Task: estimate the DFT (PBEsol) result for tetragonal SnGe₃Se₃Te (space group No. 123).
Answer: unit cell volume (8 atoms) 191.7 Å³

Task: estimate the SevenNet-l3i5 (machine-learned potential) result for orthorhombic Ni₆Al₅Si (space group No. 65).
Answer: unit cell volume 285.1 Å³, number of formula units Z 2 and volume per atom 11.88 Å³

Task: estimate the PBE+U result for RbSrCoO3 (space group Cmce).
Answer: cell volume V (Z = 8) 816.0 Å³

Q: What does optB88-vdW give for hexagonal Ga₂NP (space group No. 187)?
A: The cell volume is 83.09 Å³, the number of atoms in the cell is 4 and the volume per atom is 20.77 Å³.

Task: estimate the DFT (r2SCAN) result for rhombohedral BiMg₂RhO₆ (space group No. 146).
Answer: volume of the conventional unit cell (hexagonal axes, Z = 3) 337.8 Å³

Task: estimate the DFT (PBEsol) result for tetragonal CuV₂Si₂ (space group No. 127).
Answer: volume of the conventional unit cell 126.8 Å³ and number of formula units Z 2

Q: What does hybrid DFT (HSE06) give for tetragonal YbNi₂Si₂ (space group No. 139)?
A: The unit cell volume is 150.0 Å³ and the number of formula units Z is 2.

Q: What does r2SCAN+rVV10 give for Sc2Sn2O5 (space group P21/c)?
A: The unit cell volume (Z = 8) is 1068 Å³ and the volume per atom is 14.83 Å³.

Q: What does DFT (r2SCAN) give for akimotoite (MgSiO₃) (space group No. 148)?
A: The unit cell volume (hexagonal axes) is 262.3 Å³, the number of formula units Z is 6 and the volume per atom is 8.743 Å³.

Q: What does DFT (r2SCAN) give for ScAsO3 (space group C2/c)?
A: The volume of the unit cell is 546.8 Å³ and the number of atoms in the cell is 40.

Q: What does DFT (r2SCAN) give for hexagonal Zr₃O (space group No. 182)?
A: The unit cell volume (Z = 2) is 143.7 Å³.

Q: What does DFT (r2SCAN) give for hexagonal Ca₃Rh(CN)₃ (space group No. 176)?
A: The unit-cell volume (20 atoms) is 321.4 Å³.

Task: estimate the r2SCAN+rVV10 result for AgPbF3 (space group R3c).
Answer: cell volume V (hexagonal axes, Z = 6) 463.2 Å³

Task: estimate the DFT (PBEsol) result for L21 ZrCu₂Al.
Answer: volume of the unit cell (Z = 4) 235.5 Å³ and volume per atom 14.72 Å³

Task: estimate the DFT (PBE) result for CeSiO4 (space group I41/amd).
Answer: cell volume 312.4 Å³ and number of formula units Z 4

Q: What does DFT (PBEsol) give for BaCuAgSnS3Se (space group P1)?
A: The conventional cell volume (8 atoms) is 194.8 Å³.

Q: What does DFT (r2SCAN) give for body-centered tetragonal In?
A: The volume of the conventional unit cell is 52.56 Å³ and the number of atoms in the cell is 2.

Q: What does r2SCAN+rVV10 give for triclinic C₁₀H₁₀Cl₆N₂O₂U (space group No. 2)?
A: The volume of the conventional unit cell (31 atoms) is 438.7 Å³ and the volume per atom is 14.15 Å³.

Q: What does r2SCAN+rVV10 give for triclinic Sc₃AsSe₆ (space group No. 2)?
A: The cell volume is 979.6 Å³ and the number of atoms in the cell is 40.

Q: What does DFT (r2SCAN) give for monoclinic Ag₂Nb₃O₇F₃ (space group No. 4)?
A: The unit cell volume (30 atoms) is 380.4 Å³ and the volume per atom is 12.68 Å³.

Task: estimate the PET-OMat-S (machine-learned potential) result for InGa2BSb4 (space group P-4m2).
Answer: volume of the conventional unit cell (Z = 1) 226.0 Å³

Task: estimate the optB86b-vdW result for L12 Pd₃Sn (space group No. 221).
Answer: unit cell volume (4 atoms) 64.24 Å³ and volume per atom 16.06 Å³

Q: What does DFT (PBEsol) give for orthorhombic CuCd₂InS₄ (space group No. 42)?
A: The unit-cell volume is 727.6 Å³ and the number of atoms in the cell is 32.

Q: What does DFT (PBEsol) give for HfGe2TiO8 (space group Cmm2)?
A: The unit cell volume (24 atoms) is 249.9 Å³.

Task: estimate the DFT (PBE) result for orthorhombic SnGeSi₂O₈ (space group No. 35).
Answer: unit cell volume 229.5 Å³ and number of formula units Z 2

Task: estimate the optB88-vdW result for NbPtPd4 (space group Cmmm).
Answer: unit-cell volume 187.9 Å³, number of atoms in the cell 12 and volume per atom 15.66 Å³

Task: estimate the DFT (PBEsol) result for Ca6Ta7N14 (space group R-3).
Answer: unit cell volume (hexagonal axes, 81 atoms) 982.5 Å³

Q: What does PBE+D3(BJ) give for Al2SeS (space group P-6m2)?
A: The unit cell volume is 183.1 Å³ and the number of atoms in the cell is 8.

Task: estimate the DFT (r2SCAN) result for orthorhombic Nd₁₁Cu₄In₉ (space group No. 65).
Answer: unit cell volume 1260 Å³ and number of formula units Z 2

Task: estimate the hybrid DFT (HSE06) result for TaNb2MoW12 (space group Fmmm).
Answer: unit-cell volume (64 atoms) 1030 Å³

Q: What does DFT (r2SCAN) give for Ti6CrSn2 (space group P-62m)?
A: The cell volume V (9 atoms) is 162.2 Å³.

Q: What does HSEsol give for cubic CaCd₃ (space group No. 221)?
A: The conventional cell volume (Z = 1) is 96.50 Å³.